GeTa2O7 (space group Ibam, no. 72)
functional: r2SCAN+rVV10
volume of the unit cell (40 atoms): 533.2 Å³

Zr4FeRh (space group P4/mcc, no. 124)
functional: r2SCAN
conventional cell volume: 233.9 Å³
number of atoms in the cell: 12

BiSi2O4 (space group C2)
functional: r2SCAN
unit cell volume (140 atoms): 2383 Å³

potassium hexachloroniobate(IV) (space group P-3m1, no. 164)
functional: PBEsol
unit cell volume (9 atoms): 232.3 Å³

TaNbGa6 (space group C2/m, no. 12)
functional: PET-OMAD-S (machine-learned potential)
conventional cell volume: 246.8 Å³
number of formula units Z: 2

HfZrS4 (space group P-4m2, no. 115)
functional: PBE
unit cell volume: 123.8 Å³
number of formula units Z: 1

Zr2NiGa (space group P4/mmm)
functional: MACE-MPA-0 (machine-learned potential)
volume of the unit cell (Z = 1): 70.82 Å³

Li2Ni23O24 (space group P2/m, no. 10)
functional: r2SCAN+U
unit cell volume (Z = 1): 444.4 Å³

NaLiSe (space group P4/nmm, no. 129)
functional: PET-OMAD-S (machine-learned potential)
cell volume (Z = 2): 118.4 Å³
volume per atom: 19.73 Å³

SeTe2 (space group P1, no. 1)
functional: rVV10
conventional cell volume (6 atoms): 195.1 Å³
volume per atom: 32.52 Å³

In2Ni2BiSb (space group P-4m2)
functional: r2SCAN
cell volume: 125.3 Å³
number of atoms in the cell: 6

CuPtNiAl3 (space group P4mm, no. 99)
functional: r2SCAN
unit cell volume: 78.17 Å³
number of formula units Z: 1

ScHfNi2Sb2 (space group I-42d, no. 122)
functional: r2SCAN
conventional cell volume (24 atoms): 448.1 Å³

HfSnS4 (space group I-4, no. 82)
functional: mBEEF
unit-cell volume (12 atoms): 369.1 Å³

YRu3B2 (space group P6/mmm, no. 191)
functional: HSE06
conventional cell volume (Z = 1): 77.33 Å³

MoAsTe (space group P6_3/mmc, no. 194)
functional: r2SCAN+D4
unit cell volume (12 atoms): 268.0 Å³

wurtzite cadmium telluride (space group P6_3mc, no. 186)
functional: PET-MAD-S 1.6+D3(BJ) (machine-learned potential)
unit-cell volume (4 atoms): 138.2 Å³
volume per atom: 34.55 Å³

Al3NO7 (space group R3m, no. 160)
functional: MACE-MPA-0 (machine-learned potential)
unit cell volume (hexagonal axes): 352.6 Å³
number of formula units Z: 3

HgInAlSe4 (space group I-4, no. 82)
functional: r2SCAN+rVV10
cell volume: 382.6 Å³
number of formula units Z: 2

Mg4La2PtAg (space group Amm2, no. 38)
functional: r2SCAN
cell volume (Z = 2): 389.8 Å³
volume per atom: 24.36 Å³

Li3PaHf2Se6 (space group C2/m, no. 12)
functional: r2SCAN
unit-cell volume: 506.6 Å³
number of atoms in the cell: 24
volume per atom: 21.11 Å³

VFe4Al3 (space group P4/mmm, no. 123)
functional: r2SCAN
unit cell volume: 95.44 Å³
number of formula units Z: 1
volume per atom: 11.93 Å³

CaRhAl4Si2 (space group P4/mmm)
functional: MS2
unit cell volume (8 atoms): 141.3 Å³

SrSnIr2O6 (space group C2/m)
functional: HSE06
volume of the conventional unit cell: 292.2 Å³
number of atoms in the cell: 20
volume per atom: 14.61 Å³

CoAg2Cu2 (space group R3m)
functional: PBEsol
unit cell volume (hexagonal axes): 201.8 Å³
number of formula units Z: 3

K3CuCr2O8 (space group P-3m1, no. 164)
functional: PBEsol
unit-cell volume (Z = 1): 200.6 Å³

HfSSe (space group P-6m2, no. 187)
functional: PBE+D3(BJ)
cell volume: 136.6 Å³
number of formula units Z: 2

ilmenite-type NaNbO3 (space group R-3)
functional: SOGGA11
unit cell volume (hexagonal axes): 415.1 Å³
number of formula units Z: 6
volume per atom: 13.84 Å³

BaPd2P4 (space group I4/mmm, no. 139)
functional: r2SCAN
volume of the conventional unit cell: 279.4 Å³
number of formula units Z: 2

VW (space group Pm-3m, no. 221)
functional: PBEsol
volume of the unit cell: 28.37 Å³
number of atoms in the cell: 2

SnGeTe2 (space group Cm)
functional: PET-MAD-S 1.6 (machine-learned potential)
cell volume V: 489.1 Å³
number of atoms in the cell: 16
volume per atom: 30.57 Å³

Cd2STe (space group P3m1, no. 156)
functional: PET-OMat-S (machine-learned potential)
unit cell volume: 124.2 Å³
number of formula units Z: 1
volume per atom: 31.04 Å³